Computed values

## CoRu (Cmmm)
DFT (PBE) results
cell volume: 51.80 Å³
number of formula units Z: 2

## Ir2TiSr6O12 (C2/m)
r2SCAN meta-GGA results
cell volume: 576.7 Å³
number of atoms in the cell: 42

## VMg3O4 (Pm-3m)
vdW-DF-C09 results
cell volume (8 atoms): 76.53 Å³

## Bi2Sr4Rb3KAs2 (Imm2)
HSE06 hybrid DFT results
cell volume: 1052 Å³
number of formula units Z: 2

## Sn3GaI3Br2Cl4 (P-3)
HSE06+D3 results
cell volume: 898.8 Å³
number of atoms in the cell: 26

## SbAsCl5F3 (P-1)
r2SCAN+D4 results
cell volume (Z = 2): 488.8 Å³
volume per atom: 24.44 Å³

## HgCdZn2S3Se (Amm2)
r2SCAN meta-GGA results
cell volume: 371.9 Å³
number of formula units Z: 2

## SnO (Pmn21)
rVV10 results
cell volume (Z = 2): 78.89 Å³